First-principles data

compound  space group  functional  calculated lowest direct energy gap with spin–orbit effects [eV]
orthorhombic rubidium germanium iodide  Pnma  r2SCAN+rVV10  2.27
TlSrO2Br  P21/m  r2SCAN+rVV10  2.67